Calculated properties

When monoclinic In<sub>4</sub>BAs<sub>2</sub>PSb<sub>2</sub> [Cm] is calculated with PET-MAD-S 1.6+D3(BJ) (machine-learned potential), the bulk modulus K is 61 GPa.
When β-GeSe<sub>2</sub> is calculated with r2SCAN+rVV10, the bulk modulus K is 14 GPa.
We ran r2SCAN+U on Sr3LaAgMn2O9 [P321] and found that its bulk modulus K is 122 GPa.
When monoclinic Y<sub>2</sub>Zr<sub>2</sub>N<sub>3</sub> [C2/m] is calculated with DFT-r2SCAN, the bulk modulus K is 159 GPa.
When trigonal Li<sub>9</sub>MgCo<sub>2</sub>O<sub>3</sub> [P-3m1] is calculated with PET-OMat-S (machine-learned potential), the bulk modulus K is 45 GPa.
When monoclinic SrCuInSe<sub>3</sub> [P2<sub>1</sub>/m] is calculated with r2SCAN+rVV10, the bulk modulus K is 51 GPa.
When tetragonal MgGa<sub>6</sub>Al [P4/mmm] is calculated with DFT-r2SCAN, the bulk modulus K is 61 GPa.
When Zn2SnGeAs4 [I-4] is calculated with SevenNet-l3i5 (machine-learned potential), the bulk modulus K is 55 GPa.
We ran r2SCAN+U on rhombohedral ZnCoTi(PO<sub>4</sub>)<sub>3</sub> [R3c] and found that its bulk modulus K is 147 GPa.
We ran DFT-r2SCAN on GdTiSbO6 [P312] and found that its bulk modulus K is 158 GPa.
We ran PET-OMAD-S (machine-learned potential) on trigonal Hf<sub>5</sub>NbAl<sub>2</sub>C<sub>4</sub> [P3m1] and found that its bulk modulus K is 152 GPa.
We ran r2SCAN+rVV10 on Ba2Cu3AgSb4 [P-4m2] and found that its bulk modulus K is 65 GPa.
When tetragonal MnFe<sub>4</sub>CoRh<sub>2</sub> [P4/nmm] is calculated with DFT-r2SCAN, the bulk modulus K is 183 GPa.
When Ba2YAuO6 [Fm-3m] is calculated with MACE-MPA-0 (machine-learned potential), the bulk modulus K is 129 GPa.
We ran DFT-r2SCAN on ZrTa2N [P4/nmm] and found that its bulk modulus K is 223 GPa.
When hexagonal CdTe [P6<sub>4</sub>22] is calculated with r2SCAN+rVV10, the bulk modulus K is 48 GPa. When CdTe (F-43m) is measured, the bulk modulus is 42.1 GPa.
We ran r2SCAN+U+rVV10 on monoclinic FeCl<sub>2</sub> [C2/m] and found that its bulk modulus K is 26 GPa. Experimentally, FeCl2 (R-3m) has a bulk modulus of 35.3 GPa.
We ran DFT-r2SCAN on orthorhombic La<sub>2</sub>MgFe<sub>2</sub> [Cmmm] and found that its bulk modulus K is 41 GPa.
We ran DFT-r2SCAN on tetragonal VPt<sub>9</sub>Al<sub>2</sub> [P4/mmm] and found that its bulk modulus K is 251 GPa.
We ran DFT-r2SCAN on monoclinic Ba<sub>2</sub>YAg<sub>5</sub>S<sub>6</sub> [C2/m] and found that its bulk modulus K is 58 GPa.
When monoclinic AgBiO<sub>2</sub> [P2<sub>1</sub>/m] is calculated with r2SCAN+rVV10, the bulk modulus K is 46 GPa.
When orthorhombic Y<sub>2</sub>CoIr<sub>2</sub> [Immm] is calculated with DFT-r2SCAN, the bulk modulus K is 137 GPa.
When triclinic PdB<sub>12</sub>S<sub>11</sub>O<sub>54</sub> [P1] is calculated with r2SCAN+rVV10, the bulk modulus K is 39 GPa.
We ran DFT-r2SCAN on tetragonal Sr<sub>2</sub>CuIrO<sub>6</sub> [I4/m] and found that its bulk modulus K is 139 GPa.